Computed values

## Mg2PdCu (space group P4/mmm)
DFT-r2SCAN results
C_abs/V of a small sphere in water (400–700 nm): 25 μm²/μm³
C_abs/V of a small sphere in water (700–1350 nm): 1.6 μm²/μm³

## SrNi2RuGa4 (space group R-3m, no. 166)
DFT-r2SCAN results
C_abs/V of a small sphere in water (400–700 nm): 21 μm²/μm³
C_abs/V of a small sphere in water (700–1350 nm): 5.3 μm²/μm³

## VNi2B4 (space group Immm)
DFT-r2SCAN results
C_abs/V of a small sphere in water (400–700 nm): 14 μm²/μm³
C_abs/V of a small sphere in water (700–1350 nm): 4.9 μm²/μm³

## Mg2AuGa (space group Fm-3m, no. 225)
DFT-r2SCAN results
C_abs/V of a small sphere in water (400–700 nm): 11 μm²/μm³
C_abs/V of a small sphere in water (700–1350 nm): 0.85 μm²/μm³

## PdAg3Zn4 (space group Pmna, no. 53)
DFT-r2SCAN results
C_abs/V of a small sphere in water (400–700 nm): 19 μm²/μm³
C_abs/V of a small sphere in water (700–1350 nm): 2.2 μm²/μm³

## TiPt9Zn2 (space group P4/mmm)
DFT-r2SCAN results
C_abs/V of a small sphere in water (400–700 nm): 9.8 μm²/μm³
C_abs/V of a small sphere in water (700–1350 nm): 3.5 μm²/μm³

## Mg3Ag4Al4 (space group Immm, no. 71)
DFT-r2SCAN results
C_abs/V of a small sphere in water (400–700 nm): 13 μm²/μm³
C_abs/V of a small sphere in water (700–1350 nm): 2.6 μm²/μm³

## Zr3NiIrAuAl3 (space group P-6, no. 174)
DFT-r2SCAN results
C_abs/V of a small sphere in water (400–700 nm): 13 μm²/μm³
C_abs/V of a small sphere in water (700–1350 nm): 3.7 μm²/μm³

## Ni5GeSe2 (space group I4/mmm, no. 139)
r²SCAN+rVV10 results
C_abs/V of a small sphere in water (400–700 nm): 23 μm²/μm³
C_abs/V of a small sphere in water (700–1350 nm): 3.6 μm²/μm³

## CaYPd5Ge2 (space group P4/mmm)
DFT-r2SCAN results
C_abs/V of a small sphere in water (400–700 nm): 23 μm²/μm³
C_abs/V of a small sphere in water (700–1350 nm): 4.8 μm²/μm³

## ZrAu4Ga2 (space group R-3m, no. 166)
DFT-r2SCAN results
C_abs/V of a small sphere in water (400–700 nm): 19 μm²/μm³
C_abs/V of a small sphere in water (700–1350 nm): 4.9 μm²/μm³

## FeCoP (space group P-62m, no. 189)
DFT-r2SCAN results
C_abs/V of a small sphere in water (400–700 nm): 11 μm²/μm³
C_abs/V of a small sphere in water (700–1350 nm): 4.1 μm²/μm³